DFT results

YCo3O6 in C2/m; r²SCAN; modulus of rigidity 95 GPa; E 240 GPa
cubic YTiAl₄ in F-43m, No. 216; r²SCAN; ⟨V_Bader⟩(Y) 15.9 Å3; ⟨V_Bader⟩(Ti) 15.3 Å3; ⟨V_Bader⟩(Al) 19.5 Å3